PBEsol run on hafnium aluminum nitride (Hf3AlN) (space group Cmcm, orthorhombic) finished: volume of the unit cell = 327.0 Å³, number of formula units Z = 4, volume per atom = 16.35 Å³
HSE06 run on InN (indium mononitride) finished: volume of the unit cell (Z = 2) = 61.80 Å³, volume per atom = 15.45 Å³
r²SCAN+rVV10 run on potassium niobium vanadium sulfide (K2NbVS4) (space group Pmma, orthorhombic) finished: volume of the unit cell (16 atoms) = 313.6 Å³, volume per atom = 19.60 Å³
PBEsol run on PaOs3 intermetallic (space group Pm-3m, cubic) finished: volume of the unit cell (4 atoms) = 65.40 Å³, volume per atom = 16.35 Å³